Calculated properties

Crystal	Symmetry	Case	Theory	Density of electronic states g(E) within roughly 0.2 eV on either side of the Fermi level [states/eV per atom]	E_strain [meV/atom]	avg. in-plane stress (+ = tension) [GPa]
NbAu5	Cmmm	+2% biaxial strain in the (001) plane, other dimensions held	GGA-PBEsol	0.871	14.51	6.445